Simulation summary

The (001) surface of Y2FeC2 [C2/m] (11.3 Å film) was studied in MACE-MPA-0 (machine-learned potential), where its surface energy σ equals 1.76 J/m2.